Computed values

crystal; symmetry; functional; remark; alloy formation enthalpy from the R-3m parent compounds Lu4SiGe3O14 and Ga4SiGe3O14 [meV/atom]
LuGa3SiGe3O14; #12; WC; doubtful: it includes the strain energy of another functional's geometry; 0.972